In2Al4As3P3 in #156, (0001) in-plane biaxial strain of -1.5% by GLLB-SC -> computed band-gap energy 1.41 eV
NpPuTe6 in #38 by r2SCAN+rVV10 -> spontaneous magnetization 0.41 T, spin polarization P at the Fermi energy 37 %
P-62m Pd2Si(11-21)/F-43m ZnTe(110) interface by r2SCAN+rVV10 with HSE06 band edges (remark: this method failed a lab check: a barrier's change between two metals on one substrate) -> barrier height ΦBn 1.23 eV, barrier height ΦBp 0.802 eV
zinc-blende CuCl in F-43m by r2SCAN+D3 -> unit-cell parameter a 5.321 Å; vs expt.: a = 5.416 Å (nantokite)
hexagonal lanthanum(III) chloride, hole-type charge carriers by r2SCAN with spin–orbit coupling -> Seebeck coefficient (1e+18 cm⁻³ doping, 300 K) 709 μV K⁻¹, Seebeck coefficient (1e+19 cm⁻³ doping, 300 K) 511 μV K⁻¹, Seebeck coefficient (1e+20 cm⁻³ doping, 300 K) 315 μV K⁻¹, Seebeck coefficient (1e+21 cm⁻³ doping, 300 K) 130 μV K⁻¹
lithium niobite in #194 by Boltzmann equation in r2SCAN -> coherence fraction κC/(κP + κC) at 300 K from r2SCAN BTE calculations 1.00 %, highest-to-lowest directional ratio of lattice thermal conductivity κl at 300 K obtained by solving the BTE with r2SCAN force constants 5.21, lattice thermal conductivity along the least conductive direction at 300 K (BTE, r2SCAN) 5.34 W/mK, mean fractional phonon linewidth at T = 300 K from r²SCAN Boltzmann transport calculations 1.50 %, directionally averaged lattice contribution to the thermal conductivity at 300 K (DFT, r2SCAN) 20.3 W/mK
Al5SiS4 in #87 by r2SCAN meta-GGA (remark: doubtful: this method may have relaxed the cell to another structure than the given one) -> DOS within ~0.2 eV of EF 0.219 states/eV per atom
CaSn2P2 in #194 by r2SCAN+rVV10 shifted to the HSE06 gap -> ordinary refractive index at 589 nm 3.94, refractive index at 589 nm for light polarized along c 3.57